Calculated properties

Sc₃BiSeS (space group Pmmm), 1:1 superlattice
functional: PBEsol
enthalpy of formation: -1.38 eV/atom

VOF (space group C2)
functional: r²SCAN+U
formation energy relative to the convex hull: 7 meV atom⁻¹
mass density: 4.33 g/cc
measured: VOF (rutile, P42/mnm): density = 4.41 g/cm³ (X-ray density, X-ray cell)

Cs2ThIBr5 (space group I4mm)
functional: r2SCAN
band gap Eg neglecting spin-orbit coupling (r2SCAN): 4.00 eV

BaMoO₄ (space group I4₁/amd), p-type transport
functional: r²SCAN+SOC
thermopower at room temperature for a doping level of 1e+18 cm⁻³: 788 uV/K
thermopower at room temperature for a doping level of 1e+19 cm⁻³: 590 uV/K
thermopower at room temperature for a doping level of 1e+20 cm⁻³: 392 uV/K
thermopower at room temperature for a doping level of 1e+21 cm⁻³: 198 uV/K

KLiTe (space group P4/nmm), for T = 300 K
functional: r²SCAN+rVV10
cubic anharmonicity of the forces at classical thermal amplitudes as a percentage of the harmonic term: 24
percentage contribution of four-phonon processes to the scattering of heat-carrying phonons: 17
coherence contribution to lattice thermal conductivity in percent: 2

infinite-layer PrNiO₂
functional: PBEsol+DMFT
largest persistent d-electron local moment in the paramagnet: 0.724 μB
largest unscreened (instantaneous) d-shell local moment: 1.077 μB
quasiparticle mass enhancement factor m*/mb: 8.688

InGaZnO4 (space group P2/m), Sn on Ga's site next to a vacancy of Zn, an ordered alloy
functional: HSE06
Eb (Sn_Ga[+] + V_Zn[2−] → (Sn_Ga–V_Zn)[−], isolated defects minus complex): 0.98 eV

Co2TaGa (space group Fm-3m)
functional: r²SCAN+DMFT at 600 K with a fixed double counting
relative DMFT spectral weight of the magnetic ions at the poorer gap edge (taken as 0 for no gap or a gap set by a wide band): 0.00 %

Hg2CdZnS4 (space group I-42m), Al on Zn's site
functional: HSE06
donor level (+/0) above Ev: 1.37 eV
donor level (+/0) below Ec: 0.00 eV

PtO₂F (space group C222₁)
functional: RPA@r²SCAN
remark: doubtful: it includes the strain energy of another functional's geometry
enthalpy of formation: -0.21 eV/atom

La₄N₂Te₃ (space group C2/m), for T = 300 K
functional: r²SCAN+rVV10
frequency at 50% cumulative lattice thermal conductivity for 100 nm grains: 55 1/cm
frequency at 90% cumulative lattice thermal conductivity for 100 nm grains: 303 1/cm

NiV₂Se₄S₂ (space group C2/m)
functional: HSE06
theoretical bandgap energy: 0.00 eV